DFT results

Crystal, Space group, Functional, Energy difference ΔE with respect to the Cmmm ordered configuration [meV atom⁻¹]
WTeO6, P6/mmm, DFT-PBEsol, 12.15